{"formula": "CoPt₃", "sg": "Pm3̄m", "xc": "BLYP", "bulk modulus [GPa]": 189}
{"formula": "LaTeCl", "sg": "P4/nmm", "case": "temp. 600 K", "xc": "r2SCAN+rVV10", "frequency below which heat is carried in 100 nm grains (50%) [cm-1]": 71, "frequency below which heat is carried in 100 nm grains (90%) [cm-1]": 183}
{"formula": "La₂Ga₆Al", "sg": "C2/m", "case": "spin-restricted", "xc": "r2SCAN", "formation energy [eV per atom]": -0.54}
{"formula": "HfFeIr₂Co₂AlGa", "sg": "Pm", "case": "2:2 superlattice", "xc": "PBEsol+DMFT", "largest lasting moment of a d shell in the paramagnet [μB]": 2.603, "largest instantaneous moment of a d shell [μB]": 2.800}
{"formula": "Rb₂GdP₂S₇", "sg": "C2", "xc": "r2SCAN+rVV10", "nearest neighbours (P–S) [Å]": 1.99, "nearest neighbours (Gd–S) [Å]": 2.81, "nearest neighbours (Rb–S) [Å]": 3.25}
{"formula": "Mg₂PbCl₆", "sg": "P3̄1m", "xc": "HSE06+BSE", "binding energy of the lowest direct exciton [eV]": 0.799, "energy of the lowest bright exciton [eV]": 4.463, "refractive index at 589 nm with excitons": 2.076}
{"formula": "CdZn₃Sb₈O₁₆", "sg": "P2", "xc": "r2SCAN+rVV10", "volume [Å³ per atom]": 15.6}
{"formula": "Lu₅In₃", "sg": "P6₃/mcm", "xc": "vdW-DF3-opt2", "formation energy [eV per atom]": -0.34}
{"formula": "BaSr₂Ge₃S₉", "sg": "P1̄", "xc": "r2SCAN+rVV10 shifted to the HSE06 gap", "refractive index at long wavelengths": 2.22, "electronic permittivity": 4.95, "refractive index at 589 nm": 2.32, "birefringence at long wavelengths": 0.042, "birefringence at 589 nm": 0.052, "Abbe number": 17}
{"formula": "Mo2Pd4Pt3", "sg": "P-1", "xc": "r2SCAN", "interband ε2 (3 eV)": 21, "interband ε2 (5 eV)": 6.3}
{"formula": "K₂ZrW₃O₁₂", "sg": "R3̄m", "xc": "r2SCAN", "mean Bader charge (K) [e]": 0.92, "mean Bader charge (Zr) [e]": 2.72, "mean Bader charge (W) [e]": 3.20, "mean Bader charge (O) [e]": -1.18}
{"formula": "Pt5GaP", "sg": "P4/mmm", "case": "(101) surface, ending in half a plane of Pt over Pt and Pt", "xc": "r2SCAN", "tensile surface stress averaged over directions [N/m]": 1.2}
{"formula": "Zr₂NbVC₂N₂", "sg": "Pmm2", "case": "1:1 superlattice", "xc": "TPSS", "remark": "doubtful: it includes the strain energy of another functional's geometry", "formation energy [eV per atom]": -1.03}
{"formula": "amorphous C90Si10 at 3.235 g/cm³", "xc": "r2SCAN+rVV10", "remark": "a learned potential made the glass", "Young's modulus [GPa]": 620.132, "mean coordination": 3.836, "mean bond length [Å]": 1.613, "formation energy [eV/atom]": 0.600, "pressure [GPa]": 10.367}
{"formula": "Sr₆AsP₃", "sg": "P2₁/c", "xc": "r2SCAN+rVV10", "remark": "has imaginary modes; without LO-TO splitting", "highest zone-center phonon [cm⁻¹]": 278}
{"formula": "HfPdAu2", "sg": "Pmmn", "xc": "r2SCAN", "interband ε2 (0.5 eV)": 59, "interband ε2 (0.75 eV)": 23, "interband ε2 (1 eV)": 21, "interband ε2 (1.25 eV)": 21, "interband ε2 (1.5 eV)": 16, "interband ε2 (2 eV)": 12}
{"formula": "Ga₄Al₂N₅Sb", "sg": "P3m1", "xc": "r2SCAN", "remark": "without LO-TO splitting", "highest zone-center phonon [cm⁻¹]": 742}
{"formula": "Li₂YGaTe₄", "sg": "I4̄", "xc": "PBEsol", "remark": "without LO-TO splitting", "highest zone-center phonon [cm⁻¹]": 318}
{"formula": "NaLiSnAs₂", "sg": "C2/m", "xc": "r2SCAN+rVV10", "nearest neighbours (Li–As) [Å]": 2.55, "nearest neighbours (Sn–As) [Å]": 2.61, "nearest neighbours (Na–As) [Å]": 2.90}
{"formula": "FrKSe5", "sg": "Cm", "xc": "r2SCAN+rVV10", "field gradient Vzz (Fr) [×10²¹ V/m²]": 13.6, "field gradient's asymmetry (Fr)": 0.88, "field gradient Vzz (K) [×10²¹ V/m²]": 1.26, "field gradient's asymmetry (K)": 0.97, "quadrupole coupling size (K) [MHz]": 1.84, "highest NQR line (K) [MHz]": 1.05}
{"formula": "AuCuF₆", "sg": "R3̄", "case": "shear strain of +1.5% between the [0001] and [112̄0] directions", "xc": "HISS", "calculated band gap [eV]": 0.83}
{"formula": "Sr₃Rh₂Zn", "sg": "R3̄c", "xc": "r2SCAN", "plasma frequency [eV]": 2.52, "rms Fermi velocity [×10⁵ m/s]": 4.52, "resistivity times mean free path [×10⁻¹⁶ Ω m²]": 39.8, "lowest plasma frequency [eV]": 1.88, "highest plasma frequency [eV]": 3.45, "resistivity times mean free path along best axis [×10⁻¹⁶ Ω m²]": 22.1}
{"formula": "Mg₂ScTaN₄", "sg": "P2/m", "xc": "r2SCAN", "mean Bader basin volume (Mg) [Å³]": 4.8, "mean Bader basin volume (Sc) [Å³]": 8.2, "mean Bader basin volume (Ta) [Å³]": 9.7, "mean Bader basin volume (N) [Å³]": 14.5}
{"formula": "La8GeAs3Se4", "sg": "R-3m", "xc": "r2SCAN", "plasma energy (a) [eV]": 3.7, "plasma energy (c) [eV]": 3.7}
{"formula": "InSn2VCl8", "sg": "P-1", "xc": "r2SCAN+U+rVV10", "formation energy [eV per atom]": -1.21}
{"formula": "Ba₄PbO₅", "sg": "I4", "xc": "r2SCAN", "remark": "has imaginary modes; without LO-TO splitting", "highest zone-center phonon [cm⁻¹]": 405}
{"formula": "Sc2CF2", "sg": "R-3m", "xc": "LDA", "electron effective mass [electron masses]": 0.57}
{"formula": "C₂H₁₆N₂Na₄O₁₆P₄Zn", "sg": "P1̄", "xc": "r2SCAN+rVV10", "bulk over shear modulus": 1.90, "longitudinal sound speed [km/s]": 5.75, "transverse sound speed [km/s]": 3.20, "mean sound speed [km/s]": 3.56, "Debye temperature [K]": 508, "minimum lattice thermal conductivity [W/(m K)]": 1.6}
{"formula": "Na6LiAl3Ge2O12", "sg": "P2/m", "xc": "r2SCAN", "depth of the self-trapped hole's level [eV]": 2.28, "hole self-trapping energy [eV]": 0.93}
{"formula": "C17H13AgClN3O4S", "sg": "P-1", "xc": "r2SCAN+rVV10", "energy above hull [meV/atom]": 283, "cohesive energy [eV/atom]": 5.05, "density [g/cm³]": 2.06}
{"formula": "YScCu4", "sg": "F-43m", "xc": "r2SCAN", "unscreened plasma energy of free electrons [eV]": 5.02, "lowest plasmon [eV]": 12.59, "plasmonic quality −ε1/ε2 at 633 nm": 0.20, "sunlight absorbed by an opaque piece [%]": 37, "daylight through a 10 nm film [%]": 33, "mean interband ε2 from 800 to 2500 nm": 31}
{"formula": "IrPtGa₂", "sg": "P4/mmm", "xc": "r2SCAN", "electrons per atom (filled shells, Ga 4p)": 2.2, "band centre from the Fermi level (filled shells, Ga 4p) [eV]": -5.35}